HSE06 predicts that Cs<sub>2</sub>RbLuF<sub>6</sub> in Fm-3m has a theoretical minimum direct energy gap of 8.22 eV.
r2SCAN gives PbBr<sub>3</sub> in R-3 a theoretical minimum direct energy gap of 0.91 eV.